Simulation summary

MgLa₂C₂ (I4/mmm) / MACE-MPA-0 (machine-learned potential) / unit-cell volume (10 atoms) 210.3 Å³
Sb₂AsClI₂ (Pmc2₁) / PBE+D3(BJ) / unit-cell volume (Z = 2) 370.5 Å³